| compound | space group | method | remark | result |
|---|---|---|---|---|
| Al5P2As3 | Imm2 | GFN1-xTB (tight binding) | - | conventional cell volume 430.1 Å³; number of formula units Z 2 |
| ZnSnAl4O8 | C2/m | PBEsol | - | conventional cell volume (28 atoms) 296.5 Å³ |
| Hf5W | Cmmm | WC | - | conventional cell volume 245.7 Å³; number of atoms in the cell 12; volume per atom 20.48 Å³ |
| Ta3Sb5O16 | P1 | r²SCAN | - | conventional cell volume 330.7 Å³; number of atoms in the cell 24 |
| CoS2 | Pa-3 | BEEF-vdW | - | conventional cell volume 172.0 Å³; number of atoms in the cell 12 |
| spinel Co2TiO4 | Fd-3m | r2SCAN+U | - | conventional cell volume 602.6 Å³; number of atoms in the cell 56 |
| MoSi2-type Hf2Cu | - | revPBE | - | conventional cell volume (6 atoms) 115.5 Å³ |
| Ru2O5 | C2/m | BEEF-vdW | - | conventional cell volume 183.6 Å³; number of formula units Z 2 |
| BaSrF4 | Pmn21 | PBE | - | conventional cell volume (12 atoms) 204.7 Å³ |
| BaTe2O6 | Cmcm | r²SCAN | - | conventional cell volume 530.6 Å³; number of atoms in the cell 36 |
| CaMn2O4 marokite | - | AM05 | - | conventional cell volume 300.2 Å³; number of formula units Z 4; volume per atom 10.72 Å³ |
| Au2InBi | Pmmm | LDA | - | conventional cell volume (Z = 1) 92.10 Å³ |
| PdAu4Sn | P-1 | PBEsol | - | conventional cell volume 104.0 Å³; number of formula units Z 1 |
| Ba7Sb3N2 | I4/mmm | PBEsol | - | conventional cell volume 813.1 Å³; number of formula units Z 2; volume per atom 33.88 Å³ |
| Mg10Cd4SnTe16 | Pma2 | r2SCAN+rVV10 | - | conventional cell volume (62 atoms) 2110 Å³ |
| VWSe2Te2 | P-6m2 | LDA | doubtful | conventional cell volume (6 atoms) 127.3 Å³ |
| Cd4SnTe5 | R-3m | SevenNet-l3i5 (machine-learned potential) | - | conventional cell volume (hexagonal axes, 30 atoms) 888.5 Å³ |
| La2InNiB2N2 | P-4m2 | HSE06 | - | conventional cell volume 115.8 Å³; number of formula units Z 1 |
| Cd16TcSi15N32 | P1 | r²SCAN | - | conventional cell volume 769.3 Å³; number of formula units Z 1; volume per atom 12.02 Å³ |
| Hf2Nb2Ga | I4/mmm | PET-OMat-S (machine-learned potential) | - | conventional cell volume (10 atoms) 191.5 Å³ |
| CaPb2S3 | P-3m1 | r2SCAN+SOC | - | conventional cell volume (Z = 1) 153.3 Å³ |
| IrNiCuAl | Pmmm | PBEsol | - | conventional cell volume 49.09 Å³; number of formula units Z 1 |
| Mg2HgS3 | Cmc2_1 | r²SCAN | - | conventional cell volume (24 atoms) 569.0 Å³ |
| AgNb2Se4 | Cm | r²SCAN | - | conventional cell volume 645.1 Å³; number of atoms in the cell 28 |